Q: What does r2SCAN give for CaIr₂O₆ in P3̄1m, #162?
A: The volume is 13 Å³ per atom.